DFT results

vdW-DF3-opt2 gives trigonal Sr<sub>3</sub>P<sub>2</sub> [No. 164] a unit cell volume (5 atoms) of 149.6 Å³.